crystal; symmetry; theory; result
SrB2F8; Fm-3m, #225; r2SCAN+rVV10; "mass per unit volume 2.41 g/cm³; cohesive energy per atom 5.45 eV atom⁻¹"
Cs2SiI6; Fm-3m, #225; r2SCAN+rVV10; "mass per unit volume 4.78 g/cm³; formation energy ΔE_cp relative to the most competing phases 56 meV/atom; cohesive energy per atom 2.64 eV atom⁻¹"